Q: What does r2SCAN+U give for Sm4Cu3MoO12 (P21/m)?
A: The unit cell volume is 544.4 Å³ and the number of atoms in the cell is 40.

Q: What does r2SCAN+D3(BJ)-ATM give for AlCdCuS₃ (No. 8)?
A: The volume of the conventional unit cell is 242.7 Å³, the number of formula units Z is 2 and the volume per atom is 20.22 Å³.

Q: What does B3LYP give for columbite Nb₂MnO₆?
A: The volume of the unit cell (36 atoms) is 434.9 Å³.

Q: What does DFT (PBEsol) give for Hf5Sb4 (I4/m)?
A: The volume of the unit cell is 431.0 Å³ and the number of formula units Z is 2.

Task: estimate the r2SCAN meta-GGA result for FeKS₂ (No. 15).
Answer: cell volume (16 atoms) 400.2 Å³

Task: estimate the rev-vdW-DF2 result for TaSeS (No. 187).
Answer: conventional cell volume 252.0 Å³, number of atoms in the cell 12 and volume per atom 21.00 Å³

Task: estimate the r2SCAN meta-GGA result for AuPtAgO₂ (No. 10).
Answer: unit cell volume (Z = 15) 1016 Å³

Q: What does PET-OMAD-S (machine-learned potential) give for LuInSn2 (P4/nmm)?
A: The unit-cell volume is 192.8 Å³ and the number of atoms in the cell is 8.

Q: What does HSE06 hybrid DFT give for K2CdFCl3 (Immm)?
A: The volume of the conventional unit cell (Z = 2) is 371.6 Å³ and the volume per atom is 26.54 Å³.

Task: estimate the MACE-MPA-0 (machine-learned potential) result for Zn₈Hg (No. 139).
Answer: unit cell volume (18 atoms) 289.9 Å³

Task: estimate the r2SCAN meta-GGA result for Rb₃LiB₄F₁₆ (No. 6).
Answer: volume of the unit cell (24 atoms) 354.2 Å³

Q: What does r2SCAN meta-GGA give for BiO2 (P21/c)?
A: The unit cell volume is 355.4 Å³, the number of atoms in the cell is 24 and the volume per atom is 14.81 Å³.